Simulation summary

triclinic KPdAlCl6 (potassium palladium aluminum chloride) (No. 2)
functional: DFT-HSE06
theoretical band gap: 2.67 eV

tetragonal lithium barium phosphate (No. 82)
functional: DFT-r2SCAN
theoretical band gap: 5.89 eV

LiInSi2O6 (C2/c)
functional: DFT-HSE06
theoretical band gap: 5.68 eV

Cu2Zn2Ge (P-3m1)
functional: DFT-r2SCAN
theoretical band gap: 0.00 eV

rhombohedral Pu2Pt3Au intermetallic (No. 166)
functional: DFT-PBE
theoretical band gap: 0.00 eV

LiCuCN2 (Pccm)
functional: DFT-HSE06
theoretical band gap: 3.48 eV

tetragonal K4Si5 (potassium silicide) (No. 79)
functional: DFT-HSE06
theoretical band gap: 1.62 eV

KGe3TaO9 (P-6c2)
functional: r2SCAN+rVV10
theoretical band gap: 4.38 eV

Zn2SSe (P3m1)
functional: DFT-PBE
theoretical band gap: 1.38 eV

rhombohedral Cs4Pb9 intermetallic (No. 155)
functional: DFT-HSE06
theoretical band gap: 0.96 eV

tetragonal MgCdIn intermetallic (No. 99)
functional: DFT-r2SCAN
theoretical band gap: 0.00 eV

monoclinic BaZn(BF4)F3 (No. 11)
functional: DFT-HSE06
theoretical band gap: 7.52 eV

monoclinic GeClF (No. 14)
functional: r2SCAN+rVV10
theoretical band gap: 3.96 eV

orthorhombic ZrTi2N3I3 (No. 59)
functional: DFT-PBE
theoretical band gap: 0.28 eV

tetragonal Zr2CoH5 (zirconium cobalt hydride) (No. 130)
functional: DFT-r2SCAN
theoretical band gap: 0.00 eV

rhombohedral Ba2CuO2Cl (No. 166)
functional: DFT-HSE06
theoretical band gap: 3.93 eV

monoclinic BeAl2TiO6 (beryllium aluminum titanium oxide) (No. 4)
functional: DFT-HSE06
theoretical band gap: 4.69 eV

orthorhombic TlNbOF4 (No. 53)
functional: DFT-HSE06
theoretical band gap: 4.06 eV

trigonal magnesium arsenide
functional: GW (G0W0 from PBE)
theoretical band gap: 1.44 eV
expt.: Mg3As2 (cubic, Ia-3): band gap = 2.6 eV

orthorhombic Na2AuSb (sodium gold antimonide) (No. 63)
functional: DFT-HSE06
theoretical band gap: 0.67 eV

tetragonal ordered MnSe0.25S0.75 (No. 123)
functional: DFT-HSE06
theoretical band gap: 2.60 eV

tetragonal TlAgSnTe4 (thallium silver tin telluride) (No. 82)
functional: r2SCAN+rVV10
theoretical band gap: 0.28 eV

tetragonal ordered ZnSi0.5Ge0.5P2 (No. 82)
functional: DFT-PBEsol
theoretical band gap: 0.99 eV

silicon
functional: GW (G0W0 from PBE)
theoretical band gap: 1.11 eV
expt.: band gap = 1.12 eV (adamantine, 300 K)